Mg7Al [#139], neutral Mg monovacancy (V_Mg) (next to 12 Mg), supercell size: 40 atoms | DFT-r2SCAN | electronic DOS in a window of about ±0.4 eV centered on the Fermi energy: 0.419 states/eV per atom
amorphous Si–N–O (40 at.% Si, 40 at.% N and 20 at.% O), O monovacancy (V_O), mean value for the sites sampled | DFT-HSE06 (remark: this method missed its lab check in oxides; a learned potential made the glass) | vertical charge transition level above the VBM, charge +2 to +1: 2.98 eV | vertical transition level (+2 → +1), depth below the conduction band minimum: 1.67 eV | vertical charge transition level above the VBM, charge +1 to 0: 2.71 eV | vertical transition level (+1 → 0), depth below the conduction band minimum: 1.98 eV
Cu2Au6Ge [C2/m] | DFT-r2SCAN | mean Cu Bader volume: 11.6 Å³ | mean Au Bader volume: 18.1 Å³ | mean Ge Bader volume: 14.4 Å³
barite-type barium selenate | DFT-r2SCAN | dω/dP of the highest-frequency phonon: 3.6 cm-1/GPa | Gruneisen parameter of the highest phonon mode: 0.20 | minimum phonon Gruneisen parameter with a low-frequency cutoff of 50 cm-1: 0.13 | K: 51 GPa